r²SCAN predicts that Sc3ZrO (100) (space group Cm) (top layer a half-occupied layer of O, then Sc3Zr, O and Sc) has an E_vac − E_F of 3.86 eV.

HSE06 predicts that Sn on Zn's site next to interstitial H in wurtzite ZnO (space group P63mc) has a binding energy for (Sn_{Zn}–H_{i})[1+] formed from Sn_{Zn}[1+] + H_{i}[1+] + e⁻ (energy released on pairing) of 0.91 eV.

r²SCAN predicts that Li3Ga5N6 (11-20) (space group R3m) has a surface IP of 4.19 eV.

r2SCAN+U predicts that ZnMnO(PO4) (space group C2/c) has a spacing between the uppermost valence band and the next one of like spin of 0.01 eV.

r²SCAN predicts that Pt3AgB (space group P-6m2) has a Pt 5d PDOS at E_F (states/eV/Pt atom) of 0.35, an Ag 4d PDOS at E_F (states/eV/Ag atom) of 0.050 and a B 2p PDOS at E_F (states/eV/B atom) of 0.14.

PET-OMat-S (machine-learned potential) predicts that Rb2NaLiTe2 (space group P-4m2) has a minimum optical phonon frequency ω_min at the Γ point (imaginary modes negative) of 48.51 cm-1.

r²SCAN predicts that Sr3(BO3)As (space group P6_3/mmc) (T/K = 300) has a median mean free path of heat-carrying phonons of 22 nm, a median velocity of the phonons responsible for heat conduction of 2.5 km/s and a median relaxation time of heat-carrying phonons of 8.9 ps.

HSE06+D3 predicts that PoTe2 (space group P-3m1) has a computed minimum vertical gap between the valence and conduction bands of 0.47 eV and a volumetric mass density of 7.99 g/cc.

HSE06 gives Hf2TeSe3 (space group P-3m1) a computed monolayer band gap of 0.70 eV.

r2SCAN+U predicts that a neutral O vacancy in LaVO3 (space group P21/c) (site 4e at 0.18 0.22 0.46, O-rich) has a change in net magnetic moment of 2 μ_B.

r2SCAN+rVV10 predicts that a Fm-3m LaSe (100)/C2/c Cu6Sn5 (110) junction has an ideal work of separation of 1.45 J m⁻², a shortest interatomic distance across the interface of 2.95 angstrom and a ΔΦ (film relative to the substrate) of -2.12 eV.

HSE06 + SOC gives p-type conduction in Cs2HgSe2 (space group Pbam) a thermoelectric power at 900 K and a carrier density of 1e+18 cm⁻³ of 786 uV/K, a thermoelectric power at 900 K and a carrier density of 1e+19 cm⁻³ of 588 uV/K, a thermoelectric power at 900 K and a carrier density of 1e+20 cm⁻³ of 390 uV/K and a thermoelectric power at 900 K and a carrier density of 1e+21 cm⁻³ of 196 uV/K.

r2SCAN+rVV10 predicts that B1 scandium monoselenide has an elongation ratio of the Wulff shape of 1, a Wulff shape flatness of 1, a percentage area of the main crystallographic form in the equilibrium habit of 100 %, a Wulff-averaged surface energy of 0.618 J m⁻², a nanoparticle formation energy (size 5 nm) of -1.718 eV per atom and a particle sphericity from the Wulff construction of 0.81.

r²SCAN predicts that CsNa(NO3)2 (space group C2/c) has a [101] hole mass of 16 mₑ.

r²SCAN predicts that Fe4NiPt4 (space group I4/mmm) has a net magnetization of 1.41 T and a spin polarization at E_F of -64 %.

WC gives AuInGeSe4 (space group I-4) a computed direct band gap of 0.248 eV.

r²SCAN predicts that K4SnSb2F14 (space group P-1) has a Fröhlich polaron constant α of conduction electrons of 8.88, a Fröhlich polaron coupling constant for holes of 22.3 and an average ħω_LO of 35 meV.

r²SCAN gives Cu2Ga2SeS3 (space group C2) (remark: signs depend on the cell's orientation) a linear electro-optic coefficient r43 of -1.97 pm/V, a linear electro-optic coefficient r32 of -1.94 pm/V, a linear electro-optic coefficient r63 of -1.54 pm/V, a linear electro-optic coefficient r52 of -1.50 pm/V, a linear electro-optic coefficient r41 of -1.43 pm/V and a linear electro-optic coefficient r12 of 1.41 pm/V.

r²SCAN predicts that a self-trapped electron in delafossite CuGaO2 (space group R-3m) (remark: no self-trapped carrier was found) has a stabilisation energy of the self-trapped state of 0.00 eV.

r²SCAN gives Ca2PdZn (space group P4/mmm) a worst-axis ρ_0λ of 13.5 ×10⁻¹⁶ Ω m².

r2SCAN+SOC predicts that the point defect Sc_{Al} in tetragonal Pt3Al (space group P4/mbm) (substituted fraction x = 1/8) (remark: doubtful: it includes the strain energy of another functional's geometry) has a ΔE_sub of -1.19 eV.

SG4 predicts that Zr2SnPt (space group Amm2) (SL with (m, n) = (1, 1)) has a volume of 20.5 Å³/atom.

r2SCAN+U gives HgZnNiF6 (space group P-31c) an effective mass of holes in the a–b plane of 7.5 mₑ and a hole eff. mass (c direction) of 7.1 mₑ.

HSE06+D3 predicts that BiTeBr (bismuth tellurium bromide) (space group P2_1/m) has a volume of 36.7 Å³/atom.

r2SCAN+U gives CoGeO3 (space group C2/c) a C46 of 17.5 GPa.

r2SCAN+rVV10 with HSE06 band edges gives the point defect Se_{i} in KCu2NbSe4 (space group Ama2) a zero-phonon energy for hole capture at a centre of charge -1 of 1.83 eV, a d_FC (hole capture, initial charge state -1) of 0.67 eV, an average phonon energy ⟨ħω⟩ for hole trapping at a defect of charge -1 of 16 meV, a Huang–Rhys factor S (lower bound, hole capture, q = -1) of 42.0, a classical barrier ΔE_b for non-radiative hole capture in the -1 charge state of 0.50 eV and a photoluminescence peak energy for radiative recombination of a valence-band hole with the defect in charge state -1 of 1.16 eV.

r2SCAN with HSE06 band edges gives the point defect Sm_{Sr} in SrSiN2 (space group P2_1/c) (under the most favorable growth conditions for the defect) a formation energy at the VBM for charge state +1 of -1.60 eV, a formation energy at the VBM for charge state 0 of 1.50 eV and a formation energy at the VBM for charge state -1 of 5.45 eV.

r²SCAN gives the point defect V_{Sn}[0] in antiperovskite Mn3SnN (tin-rich environment) (remark: ends as Mn on Sn's site beside a vacancy of Mn) an E_f (unrelaxed) of 1.74 eV and a change in net magnetic moment of 2 μ_B.

B1WC predicts that In2SnTe4S (space group P1) (remark: doubtful: it includes the strain energy of another functional's geometry) has a mixing enthalpy with respect to P1 In2SnS5 and P1 In2SnTe5 of 16.62 meV per atom.

G0W0+BSE gives AlSiO3 (space group P-31m) (+1% biaxial strain in the (0001) plane) an exciton binding energy (lowest direct state) of 0.976 eV, an energy of the lowest optically active exciton of 7.161 eV and an index of refraction n at a wavelength of 589 nm accounting for electron-hole attraction of 1.734.

r²SCAN predicts that LaPt2Al3 (space group P6/mmm) has an ε_1 at 633 nm of -5.3 and an imaginary permittivity ε″ at 633 nm of 14.

r²SCAN gives Y2NiPt (space group Pmn2_1) a Fermi-level density of states of 0.66 per eV per atom.